Simulation summary

GGA-PBEsol gives TiVO4 (I-4m2) a volume of the conventional unit cell (12 atoms) of 131.2 Å³.
vdW-DF3-opt2 gives SnSe (Fmm2) (remark: doubtful) a unit cell volume of 459.0 Å³ and a number of formula units Z of 8.
GGA-PBE gives In4AsP3 (Cc) a unit cell volume of 868.8 Å³ and a number of formula units Z of 4.
GGA-PBEsol gives Ca3AgAl3Sn2 (P-62m) a unit-cell volume of 205.1 Å³, a number of atoms in the cell of 9 and a volume per atom of 22.79 Å³.
HSE gives ScGa6As7 (R3m) a unit cell volume (hexagonal axes, 42 atoms) of 991.9 Å³.
PBE+D3(BJ) gives CuHFCl (R3m) a unit cell volume (hexagonal axes, 12 atoms) of 209.2 Å³.
GGA-PBE predicts that HfZrN2 (P4/mmm) has a volume of the conventional unit cell of 48.02 Å³, a number of formula units Z of 1 and a volume per atom of 12.01 Å³.
r²SCAN predicts that YPt2Al3 (P6/mmm) has a cell volume (Z = 3) of 316.6 Å³.
rev-vdW-DF2 gives RbBiGeS4 (P21/c) a conventional cell volume (28 atoms) of 758.5 Å³ and a volume per atom of 27.09 Å³.
r²SCAN predicts that Cd2HfNbO6 (R-3) has a unit cell volume (hexagonal axes, Z = 6) of 936.0 Å³.
r2SCAN+U+rVV10 predicts that CaCu3O4 (P4/mmm) has a cell volume (8 atoms) of 94.56 Å³.
GGA-PBE gives Mn3CoN (P-4m2) a cell volume V (Z = 1) of 54.00 Å³.
PET-OMat-S (machine-learned potential) predicts that Ta5WCo4 (P4/mmm) has a volume of the conventional unit cell (10 atoms) of 151.0 Å³.
HSE gives Bi2O3 (Pccn) a cell volume V (20 atoms) of 384.0 Å³.
r²SCAN gives Ir6Cu3MgZn2 (Cmm2) a unit cell volume of 329.3 Å³ and a number of formula units Z of 2.
r²SCAN gives Y3Te2S2 (C2/m) a unit-cell volume of 392.5 Å³ and a number of atoms in the cell of 14.
PET-OMat-S (machine-learned potential) predicts that LaCrO2S (P4/mmm) (remark: not the ground state) has a cell volume of 75.72 Å³ and a number of atoms in the cell of 5.
PET-OMat-S (machine-learned potential) predicts that TiCo2Sn (I4/mmm) has a cell volume (Z = 2) of 112.6 Å³.
MACE-MPA-0 (machine-learned potential) gives La6Te4SO (C2/m) a unit cell volume of 701.2 Å³ and a number of atoms in the cell of 24.
SG4 predicts that Tl-2212 (Ba2CaCu2Tl2O8) has a cell volume (Z = 2) of 435.3 Å³.
r²SCAN predicts that YFe2Co2 (I4/mmm) has a unit cell volume of 151.0 Å³, a number of formula units Z of 2 and a volume per atom of 15.10 Å³.
SevenNet-0 (machine-learned potential) predicts that Ca2Ru2O7 (Fd-3m) has a cell volume (88 atoms) of 1095 Å³.
r²SCAN gives MgPd5Al (P4/mmm) a cell volume (Z = 1) of 109.8 Å³.
LDA gives Ga4PBiSb2 (Pmm2) a unit-cell volume (8 atoms) of 209.3 Å³.